Computed values

r2SCAN+rVV10 predicts that Sr₂In₂Bi₂P [C2/m] has an electric field gradient Vzz at P of 8.32 ×10²¹ V/m² and an electric field gradient asymmetry η at the phosphorus nucleus of 0.09.